At the AM05 level, Mg4LaCd (P4/mmm) (remark: doubtful) shows a mean density of states in a window of roughly ±0.2 eV centred on EF of 0.495 states/eV per atom.
At the r²SCAN level, Ni5Pt2 (#15) shows a fractional change in magnetic moment per fractional change in volume of 0.72 and a modulus of hydrostatic compression of 214 GPa.
At the AK13 level, Be3HgZn2Te6 (#156) shows a calculated direct band gap of 1.583 eV.
At the r²SCAN level, In2Al2Sb3As (#160) shows an enthalpy of formation of -0.29 eV atom⁻¹.
At the GGA-PBEsol level, SrB2Se4 (#66) shows a Hill shear modulus of 23.11 GPa, a modulus of elasticity (Hill average) of 58.07 GPa, a Poisson's ratio (Voigt–Reuss–Hill average) of 0.257, an isotropic aggregate VP of 3.918 km s⁻¹ and a vt (polycrystal) of 2.242 km s⁻¹.
According to r²SCAN shifted to the HSE06 gap, Hf2ON2 (P1) has a long-wavelength refractive index of 2.47, a high-frequency dielectric constant of 6.12, an index of refraction n for 589 nm light of 2.57, a long-wavelength refractive-index anisotropy of 0.032, an optical anisotropy Δn (589 nm) of 0.039 and an Abbe value of 21.
According to r²SCAN, ThCr2Si2-type PrNi2As2 has an enthalpy of formation of -0.86 eV atom⁻¹.
According to r²SCAN, PdBi (P63/mmc) has an energy width ΔE of the hyperbolic window of 0.00 eV and an average interband ε₂ between 800 and 2500 nm of 41.
According to r²SCAN+rVV10, Y4AsTe2Se (P2/m) has a mean Bader charge on yttrium atoms of 1.69 e, a mean Bader charge on arsenic atoms of -2.12 e, a mean Bader charge on tellurium atoms of -1.46 e and a mean Bader charge on selenium atoms of -1.70 e.
At the HSE level, C18H20CuN2O10S2 (#2) shows a calculated E_gap of 3.58 eV.
According to HSE, Sr2MgBN3 (P4/mmm) has a calculated E_gap of 1.31 eV.
At the r²SCAN level, PtPbAsO6 (P312) shows a V/N of 12.6 Å³/atom.
At the r²SCAN and r²SCAN+rVV10 level, SrCaMgAsP (#36) shows a largest linear electro-optic coefficient of 1.75 pm/V, a maximum electro-optic figure of merit n³r of 35.6 pm/V and a maximum n³r/ε with ε along the applied field of 2.35 pm/V.
At the r²SCAN level, V8B (#63) shows a D_calc of 6.17 g/cc, a signed distance to the hull of all other phases (positive above) of 16 meV/atom, a cohesive energy of 5.05 eV atom⁻¹ and a DOS(EF) of 1.19 per eV per atom.
At the r²SCAN level, AgInCr4S8 (#216) shows an energy above hull (E_hull) of 0.0 meV/atom, a cohesive energy of 4.01 eV atom⁻¹ and a D_calc of 4.24 g/cc.
At the r²SCAN level, Am2O2Cl (#164) shows a product of resistivity and electron mean free path along the least favourable axis of 43.8 ×10⁻¹⁶ Ω m² and a spin polarisation of the current of 100 %.
At the r²SCAN level, SrSi7N10(100) (#7) (a half-occupied layer of Sr termination above N, from the bulk band edges) shows a surface electron affinity (EA) of 1.07 eV.
According to r²SCAN, Rb2TiCl2F4 (#12) has a size of the Ti NMR quadrupolar coupling CQ of 60.7 MHz, a maximum titanium nuclear quadrupole resonance (NQR) frequency of 13.0 MHz, an electric field gradient Vzz at Cl of 9.23 ×10²¹ V/m², an asymmetry parameter η of the Cl EFG tensor of 0.05, a size of the Cl NMR quadrupolar coupling CQ of 18.2 MHz and a maximum chlorine nuclear quadrupole resonance (NQR) frequency of 9.12 MHz.
At the r²SCAN+rVV10 with HSE06 band edges level, LaCuOS(102) [P4/nmm] grown on Sb2S3(100) [Pnma] shows a valence band offset ΔEv (positive if lower in Sb2S3) of 1.21 eV and a conduction band offset ΔEc (positive if lower in Sb2S3) of 2.29 eV.
At the mBEEF level, ScAu2Sb (#139) shows a V/N of 19.4 Å³/atom.
According to r²SCAN shifted to the HSE06 gap + SOC, MgN2I2 (#12) has a direct absorption onset at α = 1 μm⁻¹ of 4.80 eV, a calculated excess of the optical onset over the energy gap of 0.58 eV, a direct absorption onset at α = 10 μm⁻¹ of 5.49 eV, a linear absorption coefficient (direct transitions, 589 nm) of 0.00 per μm and an ideal solar cell efficiency η (thickness L = 0.5 μm, direct absorption) of 0.0 %.
At the r²SCAN level, CuPdP2O7 (#15) (calculated at 300 K) shows a phonon frequency at 50% of cumulative κ_lat (grain size 100 nm) of 64 cm⁻¹ and a phonon frequency at 90% of cumulative κ_lat (grain size 100 nm) of 212 cm⁻¹.
At the r²SCAN+rVV10 and r²SCAN level, Sr4BiPO (#107) shows a conduction-band Fröhlich electron–phonon coupling constant of 1.16, an electron polaron binding energy of 30 meV, an electron polaron effective mass of 0.34 m_e, a Fröhlich α (holes) of 1.78 and an Eb (hole polaron) of 47 meV.
At the r²SCAN level, Ta4NiAl(111) (#124) (without spin polarization) shows a workfunction of 4.18 eV.